Calculated properties

Q: What does r²SCAN give for BiGeF7 [P21]?
A: The n_b is 1.587, the refractive index with the optical electric field at polar angle 59° from the z-axis and azimuthal angle 180° from the x-axis is 1.590 and the refractive index with the optical electric field at polar angle 31° from the z-axis and azimuthal angle 0° from the x-axis is 1.603.

Q: What does r²SCAN give for Ba₃Sc₂Ge₄O₁₄ [C2]?
A: The refractive index with the optical electric field at polar angle 66° from the z-axis and azimuthal angle 0° from the x-axis is 1.829, the n_b is 1.829 and the refractive index with the optical electric field at polar angle 24° from the z-axis and azimuthal angle 180° from the x-axis is 1.866.